{"compound": "C10H5FN2", "space_group": "P-1", "system": "at p = 1.5 GPa", "method": "rVV10", "softest optical mode frequency at q = 0 (negative if unstable) [1/cm]": 53.21}
{"compound": "ZrGeTeSe3", "space_group": "Cmc21", "method": "r2SCAN+rVV10", "electric field gradient Vzz at Zr [×10²¹ V/m²]": -2.82, "ηQ(Zr)": 0.15, "Zr quadrupolar coupling magnitude [MHz]": 12.0, "Zr NQR frequency ν_NQR (highest line) [MHz]": 3.59, "electric field gradient Vzz at Ge [×10²¹ V/m²]": -13.3, "ηQ(Ge)": 0.12}
{"compound": "BaSrAuAs", "space_group": "F-43m", "method": "r2SCAN+rVV10", "average electron effective mass [m₀]": 0.17}
{"compound": "CaMnO2", "space_group": "R-3m", "method": "r2SCAN+U", "density of states effective mass for electrons [m₀]": 0.38, "NC (300 K) [cm⁻³]": 5.8e+18, "energy separation to the next conduction band of the same spin [eV]": 0.34, "effective mass of holes [m₀]": 6.4, "hole density-of-states effective mass [m₀]": 6.9, "effective DOS Nv (T = 300 K) [cm⁻³]": 4.5e+20}
{"compound": "CaYAsS", "space_group": "R3m", "method": "r²SCAN", "electric field gradient Vzz at Ca [×10²¹ V/m²]": 0.039, "ηQ(Ca)": 0.00, "Ca quadrupolar coupling magnitude [MHz]": 0.039, "Ca NQR frequency ν_NQR (highest line) [MHz]": 0.008, "electric field gradient Vzz at Y [×10²¹ V/m²]": 1.11, "ηQ(Y)": 0.00}
{"compound": "Ca2Cu5Au12", "space_group": "R-3m", "method": "r²SCAN", "average interband contribution to Im(ε) in the 800–2500 nm range": 32}
{"compound": "neodymium diselenide (NdSe2)", "space_group": "P2_1/c", "system": "T/K = 600", "method": "r2SCAN+rVV10", "median phonon mean free path for heat conduction [nm]": 8.9, "median speed of heat-carrying phonons [km s⁻¹]": 2.1, "thermal-conductivity-weighted median phonon lifetime [ps]": 3.9}
{"compound": "Ca2Pt2Ge3", "space_group": "Cmcm", "method": "r²SCAN", "Re(ε) at 633 nm": 9.2, "absorptive part ε2 of the complex permittivity for 633 nm light": 16}